Computed values

[r2SCAN+SOC] hexagonal Pt3V (P63/mmc) (remark: other calculations of this phase find no net moment): net moment per formula unit = 1.07 μB
[DFT (LDA)] cubic MnRh (Pm-3m) (remark: other calculations of this phase find no net moment): total magnetic moment per formula unit = 3.96 μB
[DFT-r2SCAN] orthorhombic Cu2IrTi (Pnma): total magnetic moment per formula unit = 0.00 μB
[DFT-r2SCAN] SrSn2O5 (Cmcm): magnetic moment = 0.00 μB per formula unit
[BLYP] orthorhombic Ag2CoGeSe4 (Pmn21) (remark: not the ground state): net moment per formula unit = 2.79 μB
[r2SCAN+rVV10] cubic Au3La3Sb4 (I-43d): M_tot = 0.00 μB per formula unit
[DFT-r2SCAN] hexagonal Nb3Se6Ta (P6322): magnetic moment per formula unit = 0.00 μB
[r2SCAN+rVV10] triclinic As4K2Pb2S9 (P1): net magnetic moment = 0.00 μB/formula unit
[r2SCAN+rVV10] LaPtPO (P21/m): magnetic moment per formula unit = 0.00 μB
[DFT-r2SCAN] V5Cr6Mn (Cmmm): magnetic moment = 2.67 μB/formula unit
[DFT-r2SCAN] monoclinic O4PbSn (P2/c): total spin moment = 0.00 μB/formula unit
[r2SCAN+U+rVV10] tetragonal I4LiMnRb (I-4): magnetic moment per formula unit = 0.00 μB
[DFT-r2SCAN] orthorhombic B6Rh8Sr3 (Fmmm): magnetic moment per formula unit = 0.00 μB
[DFT-r2SCAN] NaTi2SnB3 (P-3m1): total magnetic moment per formula unit = 0.00 μB
[DFT-PBE] orthorhombic ClCrS2Sn (Pnma): total spin moment per formula unit = 3.0 μB
[DFT-r2SCAN] hexagonal NTc3 (P63/mmc): total spin moment = 0.00 μB/formula unit